DFT results

## monoclinic InAuMg2S4 [No. 8]
MPB, on r2SCAN with the gap of HSE06 results
minimum waveguide pitch (two guides, λ = 1310 nm): 1496 nm